Na2Sn2O3 (space group I213) by r²SCAN → volumetric mass density 4.76 g/cc, decomposition energy (negative if stable) 131 meV per atom, cohesive energy Ec 3.97 eV atom⁻¹
CuFeF5 (space group P-1) by r2SCAN+U → calculated energy gap 2.25 eV
Na2F (space group P-3m1, #164) by PW91 → calculated energy gap 0.00 eV
zinc-blende SiGe (space group F-43m), +1% biaxial strain in the (001) plane, other dimensions held by BLYP (remark: doubtful) → electron effective mass m* 0.03 mₑ
Zr5S9F2 (space group C2/m) by r²SCAN → average volume per atom 24.8 A^3/atom
Al2SiO5 (space group C2/c, #15) by PBE → volumetric mass density 3.87 g/cc, decomposition energy (negative if stable) 101 meV per atom, cohesive energy Ec 6.19 eV atom⁻¹; vs experiment: Al2SiO5 (andalusite, Pnnm): density 3.2 g/cm³ (approximate)
ordered K0.75Li0.25Br (space group Pm-3m, #221) by PBE → B0 15 GPa
CaAl2Se4 (space group R-3m, #166) by HSEsol → calculated energy gap 1.65 eV
Li3Ca (space group Pm-3m, #221) by PBEsol → average DOS within approximately ±0.4 eV of the Fermi level 0.758 states/eV per atom, highest zone-center phonon frequency of the computed cell 277.5 1/cm
AlTaC2 (space group P3m1, #156) by PET-OMat-S (machine-learned potential) → lowest zone-center optical phonon frequency (negative if imaginary) 97.71 1/cm
TcSiP (space group Cm, #8) by r²SCAN → formation energy -0.52 eV atom⁻¹
CaPd2Si2 (space group I4/mmm), (103) surface by r²SCAN → surface energy per unit area 1.09 J/m2
VF2 (space group P-31m) by r2SCAN+rVV10 → volumetric mass density 4.15 g/cc, decomposition energy (negative if stable) 11 meV per atom, cohesive energy Ec 5.28 eV atom⁻¹; vs experiment: VF2 (tetragonal, P42/mnm): density 3960 kg/m³, or 3.96 g/cm³
CdAl2S4 (space group Fd-3m), on the lattice of CdAl2Se4 by PBE → static dielectric constant κ 18.0
TiTaC (space group P3m1, #156) by PET-OMat-S (machine-learned potential) (remark: doubtful: the cell is unstable against strain in DFT) → shear modulus (VRH average) 83.23 GPa, E_VRH 216.7 GPa, second-order elastic constant C11 375.2 GPa, second-order elastic constant C12 90.15 GPa, second-order elastic constant C13 87.03 GPa, second-order elastic constant C33 362.9 GPa
nickel orthosilicate (space group Pnma, #62) by r2SCAN+U → degree of spin polarisation of a current flowing in the best direction 0.0 %, largest altermagnetic band splitting 0.00 eV, average AM spin splitting 0.000 eV, energy by which the lowest altermagnetic ordering is favored over its best non-AM competitor -0.1 meV per magnetic atom
lead tetrachloride (space group C2/c, #15) by a symmetry test for polarity (on r2SCAN+rVV10's structure) → theoretical polarization switching field 0.0 MV/cm
Sr2ScPaO6 (space group P21/c, #14) by r²SCAN → volumetric mass density 6.24 g/cc, decomposition energy (negative if stable) -26 meV per atom, cohesive energy Ec 6.75 eV atom⁻¹
TaMo (space group P4/nmm), on the lattice of WMo by AM05 → average DOS within approximately ±0.2 eV of the Fermi level 0.540 states/eV per atom, mean Fermi velocity ⟨vF⟩ 7.884 10⁵ m/s
Ti(CN2)2 (space group Pbcn, #60) by r²SCAN → electronic contribution to the dielectric constant 7.03
Li2TiF6 (space group P42/mnm) by r2SCAN+U → volumetric mass density 3.07 g/cc, decomposition energy (negative if stable) -52 meV per atom
LiBa2IrO6 (space group Fm-3m, #225) by r²SCAN → abs((N_↑ − N_↓)/(N_↑ + N_↓)) at EF 0.0 %
Mo3AlSi5 (space group C2) by r²SCAN → formation energy -0.46 eV atom⁻¹
SiO2 (space group I-43m) by r²SCAN → volumetric mass density 1.77 g/cc, decomposition energy (negative if stable) 16 meV per atom, cohesive energy Ec 6.46 eV atom⁻¹; vs experiment: SiO2 (phase not stated): density 2.65 g/cm³ (crystalline), cohesive energy 445.8 kcal/mol (atomization enthalpy of polymeric solid)